First-principles data

crystal	symmetry	system	method	remark	result
calcium scandium selenide CaSc₂Se₄	P2/m	electrons in the conduction band	HSE06+SOC	-	maximum power factor per unit relaxation time (PF/τ) for Seebeck magnitudes ≥ 100 μV/K at 300 K 6.8 ×10¹⁰ W/(m K² s)
KClO4	Pnma	electrons	HSE06+SOC	-	(S²σ/τ)_max at T = 300 K 3.1 ×10¹⁰ W/(m K² s); (S²σ/τ)_max at T = 600 K 8.6 ×10¹⁰ W/(m K² s); (S²σ/τ)_max at T = 900 K 15 ×10¹⁰ W/(m K² s)
Ca4NF5	Immm	holes	HSE06+SOC	-	(S²σ/τ)_max at T = 300 K 14 ×10¹⁰ W/(m K² s); (S²σ/τ)_max at T = 600 K 26 ×10¹⁰ W/(m K² s); (S²σ/τ)_max at T = 900 K 30 ×10¹⁰ W/(m K² s)
Nd₂Ti₂O₅S₂	I4/mmm	p-type carriers	r2SCAN+SOC	The undoped crystal's own electrons and holes change the coefficient by 10 μV/K or more up to 10¹⁸ per cm³ at 900 K, and the second set's often at heavier doping and lower temperature too. Those values hang on the gap, and on giving electrons and holes the same relaxation time. r2SCAN usually makes a gap too narrow. In the DFT code and without spin-orbit coupling, HSE06 gives these bands a gap of 2.02 eV	(S²σ/τ)_max at T = 300 K 4.5 ×10¹⁰ W/(m K² s); (S²σ/τ)_max at T = 600 K 16 ×10¹⁰ W/(m K² s); (S²σ/τ)_max at T = 900 K 34 ×10¹⁰ W/(m K² s)
CuGeIrS4	Imma	holes	r2SCAN+SOC	The undoped crystal's own electrons and holes change the coefficient by 10 μV/K or more up to 10¹⁹ per cm³ at 900 K, and the second set's often at heavier doping and lower temperature too. Those values, of which some even have their sign reversed, hang on the gap, and on giving electrons and holes the same relaxation time. r2SCAN usually makes a gap too narrow. HSE06 gives these bands a gap of 1.37 eV	(S²σ/τ)_max at T = 300 K 12 ×10¹⁰ W/(m K² s); (S²σ/τ)_max at T = 600 K 31 ×10¹⁰ W/(m K² s); (S²σ/τ)_max at T = 900 K 42 ×10¹⁰ W/(m K² s)
YCu2ScTe4	P2/m	electrons	r2SCAN+SOC	The undoped crystal's own electrons and holes change the coefficient by 10 μV/K or more up to 10¹⁸ per cm³ at 300 K, up to 10¹⁹ at 600 K and up to 10²⁰ at 900 K, and the second set's often at heavier doping and lower temperature too. Those values, of which some even have their sign reversed, hang on the gap, and on giving electrons and holes the same relaxation time. r2SCAN usually makes a gap too narrow. HSE06 gives these bands a gap of 0.49 eV	(S²σ/τ)_max at T = 300 K 12 ×10¹⁰ W/(m K² s); (S²σ/τ)_max at T = 600 K 32 ×10¹⁰ W/(m K² s); (S²σ/τ)_max at T = 900 K 48 ×10¹⁰ W/(m K² s)
Mg₂ZnTeO₆	R3	electrons in the conduction band	HSE06+SOC	-	(S²σ/τ)_max at T = 300 K 2.5 ×10¹⁰ W/(m K² s); (S²σ/τ)_max at T = 600 K 6.9 ×10¹⁰ W/(m K² s); (S²σ/τ)_max at T = 900 K 12 ×10¹⁰ W/(m K² s)
RbIn₃Cr₂O₈(OH)₆	R3̄m	p-type carriers	r2SCAN+SOC	-	(S²σ/τ)_max at T = 300 K 8.0 ×10¹⁰ W/(m K² s); (S²σ/τ)_max at T = 600 K 12 ×10¹⁰ W/(m K² s); (S²σ/τ)_max at T = 900 K 14 ×10¹⁰ W/(m K² s)
strontium silver magnesium fluoride SrAg₂MgF₆	P2₁/c	p-type carriers	r2SCAN+SOC	The holes are so heavy that they may hop rather than move in bands, which the calculation assumes	(S²σ/τ)_max at T = 300 K 6.7 ×10¹⁰ W/(m K² s); (S²σ/τ)_max at T = 600 K 5.5 ×10¹⁰ W/(m K² s); (S²σ/τ)_max at T = 900 K 4.5 ×10¹⁰ W/(m K² s)
indium gallium phosphide In₃GaP₄	P4̄3m	electrons in the conduction band	r2SCAN+SOC	-	maximum power factor per unit relaxation time (PF/τ) for Seebeck magnitudes ≥ 100 μV/K at 300 K 1.2 ×10¹⁰ W/(m K² s); maximum power factor per unit relaxation time (PF/τ) for Seebeck magnitudes ≥ 100 μV/K at 600 K 6.6 ×10¹⁰ W/(m K² s); maximum power factor per unit relaxation time (PF/τ) for Seebeck magnitudes ≥ 100 μV/K at 900 K 19 ×10¹⁰ W/(m K² s)
silver gold sulfide AgAu₃S₂	R3̄m	electrons in the conduction band	r2SCAN+SOC	-	(S²σ/τ)_max at T = 300 K 15 ×10¹⁰ W/(m K² s); (S²σ/τ)_max at T = 600 K 47 ×10¹⁰ W/(m K² s); (S²σ/τ)_max at T = 900 K 82 ×10¹⁰ W/(m K² s)
lanthanum silver selenide LaAg₃Se₃	R3̄	electrons in the conduction band	HSE06+SOC	-	(S²σ/τ)_max at T = 300 K 1.8 ×10¹⁰ W/(m K² s); (S²σ/τ)_max at T = 600 K 4.8 ×10¹⁰ W/(m K² s); (S²σ/τ)_max at T = 900 K 8.4 ×10¹⁰ W/(m K² s)
BiPdSbO₆	P312	electrons in the conduction band	r2SCAN+SOC	The undoped crystal's own electrons and holes change the coefficient by 10 μV/K or more up to 10¹⁸ per cm³ at 900 K, and the second set's often at heavier doping and lower temperature too. Those values hang on the gap, and on giving electrons and holes the same relaxation time. r2SCAN usually makes a gap too narrow. HSE06 gives these bands a gap of 1.62 eV	(S²σ/τ)_max at T = 300 K 3.7 ×10¹⁰ W/(m K² s); (S²σ/τ)_max at T = 600 K 15 ×10¹⁰ W/(m K² s); (S²σ/τ)_max at T = 900 K 27 ×10¹⁰ W/(m K² s)
CsGaS2-mC16	C2/c	electrons	r2SCAN+SOC	-	(S²σ/τ)_max at T = 300 K 20 ×10¹⁰ W/(m K² s); (S²σ/τ)_max at T = 600 K 42 ×10¹⁰ W/(m K² s); (S²σ/τ)_max at T = 900 K 55 ×10¹⁰ W/(m K² s)
SrCuBi	P63/mmc	electrons	r2SCAN+SOC	The undoped crystal's own electrons and holes change the coefficient by 10 μV/K or more up to 10²⁰ per cm³ at 300 K, up to 10²¹ at 600 K and up to 10²¹ at 900 K, and the second set's often at heavier doping and lower temperature too. Those values hang on the overlap, and on giving electrons and holes the same relaxation time. r2SCAN can close a real gap	(S²σ/τ)_max at T = 300 K 25 ×10¹⁰ W/(m K² s); (S²σ/τ)_max at T = 600 K 71 ×10¹⁰ W/(m K² s); (S²σ/τ)_max at T = 900 K 100 ×10¹⁰ W/(m K² s)
Mg₂AsN₃	Cmc2₁	electrons in the conduction band	r2SCAN+SOC	-	(S²σ/τ)_max at T = 300 K 2.2 ×10¹⁰ W/(m K² s); (S²σ/τ)_max at T = 600 K 6.1 ×10¹⁰ W/(m K² s); (S²σ/τ)_max at T = 900 K 11 ×10¹⁰ W/(m K² s)
BaAgSeF	P4/nmm	electrons in the conduction band	HSE06+SOC	-	(S²σ/τ)_max at T = 300 K 2.3 ×10¹⁰ W/(m K² s); (S²σ/τ)_max at T = 600 K 6.1 ×10¹⁰ W/(m K² s); (S²σ/τ)_max at T = 900 K 10 ×10¹⁰ W/(m K² s)
germanium monotelluride	Pnma	electrons in the conduction band	r2SCAN+SOC	The undoped crystal's own electrons and holes change the coefficient by 10 μV/K or more up to 10¹⁹ per cm³ at 600 K and up to 10¹⁹ at 900 K, and the second set's often at heavier doping and lower temperature too. Those values hang on the gap, and on giving electrons and holes the same relaxation time. r2SCAN usually makes a gap too narrow. HSE06 gives these bands a gap of 0.48 eV	maximum power factor per unit relaxation time (PF/τ) for Seebeck magnitudes ≥ 100 μV/K at 600 K 23 ×10¹⁰ W/(m K² s); maximum power factor per unit relaxation time (PF/τ) for Seebeck magnitudes ≥ 100 μV/K at 900 K 47 ×10¹⁰ W/(m K² s)
Ba₃Rh(CN)₃	P6₃/m	electrons in the conduction band	r2SCAN+SOC	The undoped crystal's own electrons and holes change the coefficient by 10 μV/K or more up to 10¹⁸ per cm³ at 600 K and up to 10¹⁹ at 900 K, and the second set's often at heavier doping and lower temperature too. Those values hang on the gap, and on giving electrons and holes the same relaxation time. r2SCAN usually makes a gap too narrow. HSE06 gives these bands a gap of 0.97 eV	(S²σ/τ)_max at T = 300 K 4.0 ×10¹⁰ W/(m K² s); (S²σ/τ)_max at T = 600 K 11 ×10¹⁰ W/(m K² s); (S²σ/τ)_max at T = 900 K 18 ×10¹⁰ W/(m K² s)
MgSO₄·5H₂O	P1̄	electrons in the conduction band	r2SCAN+SOC	-	(S²σ/τ)_max at T = 300 K 3.0 ×10¹⁰ W/(m K² s); (S²σ/τ)_max at T = 600 K 8.5 ×10¹⁰ W/(m K² s); (S²σ/τ)_max at T = 900 K 15 ×10¹⁰ W/(m K² s)
Sr₂Sn intermetallic	Pnma	electrons in the conduction band	r2SCAN+SOC	The undoped crystal's own electrons and holes change the coefficient by 10 μV/K or more up to 10¹⁸ per cm³ at 600 K and up to 10¹⁹ at 900 K, and the second set's often at heavier doping and lower temperature too. Those values hang on the gap, and on giving electrons and holes the same relaxation time. r2SCAN usually makes a gap too narrow. HSE06 gives these bands a gap of 0.57 eV	maximum power factor per unit relaxation time (PF/τ) for Seebeck magnitudes ≥ 100 μV/K at 300 K 3.0 ×10¹⁰ W/(m K² s)
RbCuPdSe5	P21/m	electrons	r2SCAN+SOC	The undoped crystal's own electrons and holes change the coefficient by 10 μV/K or more up to 10¹⁸ per cm³ at 900 K, and the second set's often at heavier doping and lower temperature too. Those values hang on the gap, and on giving electrons and holes the same relaxation time. r2SCAN usually makes a gap too narrow. HSE06 gives these bands a gap of 1.75 eV	(S²σ/τ)_max at T = 300 K 6.0 ×10¹⁰ W/(m K² s); (S²σ/τ)_max at T = 600 K 13 ×10¹⁰ W/(m K² s); (S²σ/τ)_max at T = 900 K 19 ×10¹⁰ W/(m K² s)
zinc hydroxyfluoride	Pnma	electrons in the conduction band	HSE06+SOC	-	(S²σ/τ)_max at T = 600 K 7.5 ×10¹⁰ W/(m K² s); (S²σ/τ)_max at T = 900 K 14 ×10¹⁰ W/(m K² s)
Ag3AsS4	P-43n	holes	r2SCAN+SOC	The undoped crystal's own electrons and holes change the coefficient by 10 μV/K or more up to 10¹⁸ per cm³ at 600 K and up to 10¹⁹ at 900 K, and the second set's often at heavier doping and lower temperature too. Those values, of which some even have their sign reversed, hang on the gap, and on giving electrons and holes the same relaxation time. r2SCAN usually makes a gap too narrow. HSE06 gives these bands a gap of 1.38 eV	(S²σ/τ)_max at T = 300 K 26 ×10¹⁰ W/(m K² s); (S²σ/τ)_max at T = 600 K 48 ×10¹⁰ W/(m K² s); (S²σ/τ)_max at T = 900 K 58 ×10¹⁰ W/(m K² s)
Pb2Bi2Se5	P-3m1	electrons	HSE06+SOC	-	(S²σ/τ)_max at T = 300 K 1.6 ×10¹⁰ W/(m K² s); (S²σ/τ)_max at T = 600 K 6.4 ×10¹⁰ W/(m K² s); (S²σ/τ)_max at T = 900 K 20 ×10¹⁰ W/(m K² s)
TmNiSb	F-43m	electrons	HSE	-	(S²σ/τ)_max at T = 300 K 21 ×10¹⁰ W/(m K² s); (S²σ/τ)_max at T = 600 K 53 ×10¹⁰ W/(m K² s); (S²σ/τ)_max at T = 900 K 88 ×10¹⁰ W/(m K² s)
Ag3Cu3P2S8	P1	holes	r2SCAN+SOC	-	maximum power factor per unit relaxation time (PF/τ) for Seebeck magnitudes ≥ 100 μV/K at 300 K 5.0 ×10¹⁰ W/(m K² s)
CaAs3	P-1	electrons	r2SCAN+SOC	The undoped crystal's own electrons and holes change the coefficient by 10 μV/K or more up to 10¹⁹ per cm³ at 300 K, up to 10²⁰ at 600 K and up to 10²⁰ at 900 K, and the second set's often at heavier doping and lower temperature too. Those values, of which some even have their sign reversed, hang on the overlap, and on giving electrons and holes the same relaxation time. r2SCAN can close a real gap	maximum power factor per unit relaxation time (PF/τ) for Seebeck magnitudes ≥ 100 μV/K at 900 K 40 ×10¹⁰ W/(m K² s)
ZnTi(SO₄)₃	R3c	p-type carriers	r2SCAN+SOC	The holes are so heavy that they may hop rather than move in bands, which the calculation assumes	(S²σ/τ)_max at T = 300 K 4.6 ×10¹⁰ W/(m K² s); (S²σ/τ)_max at T = 600 K 5.2 ×10¹⁰ W/(m K² s); (S²σ/τ)_max at T = 900 K 4.9 ×10¹⁰ W/(m K² s)
barium hafnium titanium oxide Ba₃HfTi₂O₉	P3̄m1	electrons in the conduction band	HSE06+SOC	-	maximum power factor per unit relaxation time (PF/τ) for Seebeck magnitudes ≥ 100 μV/K at 300 K 24 ×10¹⁰ W/(m K² s)
rubidium scandium fluoride RbSc₃F₁₀	Pmma	electrons in the conduction band	r2SCAN+SOC	-	(S²σ/τ)_max at T = 300 K 13 ×10¹⁰ W/(m K² s); (S²σ/τ)_max at T = 600 K 27 ×10¹⁰ W/(m K² s); (S²σ/τ)_max at T = 900 K 31 ×10¹⁰ W/(m K² s)
pyrargyrite (silver thioantimonite)	R3c	p-type carriers	HSE06+SOC	-	(S²σ/τ)_max at T = 300 K 3.1 ×10¹⁰ W/(m K² s); (S²σ/τ)_max at T = 600 K 8.4 ×10¹⁰ W/(m K² s); (S²σ/τ)_max at T = 900 K 15 ×10¹⁰ W/(m K² s)